compound, symmetry, theory, log moment slope with log volume, hydrostatic bulk modulus [GPa]
FeRh4CuGa2, P4/mmm, r2SCAN, 0.43, 217